With PBEsol, we obtain for the (110) surface of Al5 Ni4 Rh1 [P4/mmm] (t_film = 6.1 Å) a workfunction of 4.81 eV. With r²SCAN, we obtain for the (001) surface of Ge4 Li4 Nd3 [Immm] (terminated by a half layer of Nd over 2 Li) a workfunction of 2.89 eV. With r²SCAN, we obtain for the (101) surface of BeCdSi2As4 [I-4] (ending in As over Be) a workfunction of 4.98 eV. With r²SCAN+rVV10, we obtain for the (105) surface of BaMnSb2 [I4/mmm] (ending in half a plane of Sb over Mn) a workfunction of 3.38 eV. Calculations on the (100) surface of Sc2Mo3Si4 [Pnma] (ending in half a plane of Sc over Si, Mo3Si2, Si, Si, Mo3Si2, Si, 4 Sc and Si) with r²SCAN yield a workfunction of 3.64 eV. With r²SCAN, we obtain for the (11-22) surface of Ge3 Mn5 [P63/mcm] a workfunction of 4.27 eV. Calculations on the (101) surface of Ba2Cu3BiO6 [P4/mmm] (11.0 Å film) with r²SCAN yield a workfunction of 3.43 eV. With r²SCAN, we obtain for the (101) surface of ErCo2Si2 [I4/mmm] (ending in Er over Co) a workfunction of 2.73 eV. Calculations on the (10-10) surface of SrMg2Au4Al [R-3m] (3.9 Å film) with r²SCAN yield a workfunction of 3.10 eV. Calculations on the (110) surface of Ge1 Pt1 Rh1 [F-43m] (t_film = 4.1 Å) with LDA yield a workfunction of 5.39 eV. With r²SCAN+rVV10, we obtain for the (103) surface of Rh2 Sb2 Sr1 [P4/nmm] a workfunction of 3.94 eV. Calculations on the (103) surface of Mn1 Pd2 [P4/mmm] with r²SCAN yield a workfunction of 4.74 eV. With r²SCAN, we obtain for the (10-12) surface of Fe1 Rh3 Y2 [P63/mmc] a workfunction of 3.24 eV. Calculations on the (100) surface of half-Heusler TaRhSn (terminated by a half layer of Rh over TaSn) with r²SCAN yield a workfunction of 4.01 eV. With r²SCAN, we obtain for the (11-1) surface of monoclinic Pt3Si (terminated by Pt over PtSi) a workfunction of 5.31 eV. Calculations on the (110) surface of FeCo2B [Pnma] with r²SCAN yield a workfunction of 4.87 eV. With r²SCAN, we obtain for the (0001) surface of Sc1 Zn2 [P63/mmc] (terminated by Sc over Zn) a workfunction of 3.54 eV. Calculations on the (010) surface of Ba3 Mg2 Sb4 [C2/m] (terminated by Ba3 Mg2 Sb4 over Ba3 Mg2 Sb4) with r²SCAN+rVV10 yield a workfunction of 3.33 eV. Calculations on the (201) surface of Ge2 Zr3 [P4/mbm] with r²SCAN yield a workfunction of 4.01 eV. Calculations on the (110) surface of La1 S1 Sn1 [P4/nmm] with r²SCAN+rVV10 yield a workfunction of 3.17 eV. With r²SCAN, we obtain for the (24-1) surface of C1 Dy2 O1 [C2/c] a workfunction of 2.96 eV. Calculations on the (10-10) surface of Ag2 Sc1 Sn2 Y1 [P3m1] (terminated by AgSn over YSc) with r²SCAN yield a workfunction of 4.50 eV. With r²SCAN, we obtain for the (110) surface of Ca1 Ir1 Zn3 [P4/nmm] (terminated by IrZn2 over CaZn) a workfunction of 4.44 eV. With r²SCAN, we obtain for the (010) surface of Ho2Pt2Cd3 [Cmmm] a workfunction of 3.70 eV. Calculations on the (11-20) surface of MgScS2 [R-3m] (10.8 Å film) with PBEsol yield a workfunction of 3.26 eV. Calculations on the (103) surface of C2 Hf1 Nb2 [Immm] (terminated by Nb over HfC2) with r²SCAN yield a workfunction of 3.85 eV. Calculations on the (100) surface of Co1 P1 Zr4 [P4/mcc] (terminated by P over Zr) with r²SCAN yield a workfunction of 4.50 eV. With r²SCAN, we obtain for the (001) surface of Bi2 La1 Rh2 [P21/m] (terminated by La over Bi) a workfunction of 2.20 eV. With PBEsol, we obtain for the (10-10) surface of Al2 Ca1 Mg1 Pt2 [P-3m1] (t_film = 11.4 Å) a workfunction of 4.41 eV. With PBEsol, we obtain for the (112) surface of Ga3 Nb5 [I4/mcm] a workfunction of 3.88 eV. Calculations on the (11-20) surface of Mn12 P7 Sm2 [P-6] (terminated by Sm (out of Sm2P) over P) with r²SCAN yield a workfunction of 3.03 eV. Calculations on the (010) surface of Ca3Pd2Sn3 [C2/m] (6.9 Å film) with PBEsol yield a workfunction of 3.85 eV.